Computed values

We ran r2SCAN on Ca2CuZn (space group P4/mmm) and found that its plasma frequency ωp is 6.04 eV, its RMS Fermi velocity is 6.72 ×10⁵ m/s, its electrical resistivity times electron MFP is 9.94 ×10⁻¹⁶ Ω m², its minimum plasma frequency is 5.82 eV, its maximum Drude plasma frequency is 6.15 eV and its best-axis ρλ is 9.87 ×10⁻¹⁶ Ω m². When Pt₃In₂Sn (space group Cmcm) is calculated with r2SCAN, the ε2 at 3 eV excluding the intraband (Drude) term is 11 and the ε2 at 5 eV excluding the intraband (Drude) term is 8.0. We ran r2SCAN on Sr₈PtAu₂N (space group P2/m) and found that its plasma frequency ωp is 2.07 eV, its RMS Fermi velocity is 3.42 ×10⁵ m/s, its electrical resistivity times electron MFP is 41.8 ×10⁻¹⁶ Ω m², its minimum plasma frequency is 1.90 eV, its maximum Drude plasma frequency is 2.15 eV and its best-axis ρλ is 37.2 ×10⁻¹⁶ Ω m². We ran r2SCAN on kappa-Hf₉W₄Co and found that its average volume of hafnium atoms by Bader partitioning is 17.7 Å³, its average volume of tungsten atoms by Bader partitioning is 23.3 Å³ and its average volume of cobalt atoms by Bader partitioning is 21.8 Å³. We ran r2SCAN+U on Al₄Cr₂O₉ (space group P3̄c1) and found that its electron density-of-states effective mass is 16 m_e, its effective DOS Nc (T = 300 K) is 1.6e+21 cm⁻³, its separation between the lowest conduction band and the next one of the same spin is 0.00 eV, its effective hole mass is 7.6 m_e, its mdh* is 8.1 m_e and its valence band effective density of states Nv at room temperature is 5.8e+20 cm⁻³. We ran r2SCAN on VAgCd₂ (space group P4/mmm) and found that its D_calc is 8.503 g cm⁻³, its mean nearest-neighbor separation is 2.962 Å, its unit cell dimension a is 4.274 Å, its cell parameter along the c axis is 4.102 Å and its average distance from the Ag site to its 12 nearest neighbors is 2.982 Å. When Pr5Ga3 (space group P4/ncc) is calculated with r2SCAN, the D_calc is 6.54 g cm⁻³. When antifluorite lithium telluride is calculated with r2SCAN, the me* is 0.36 m_e.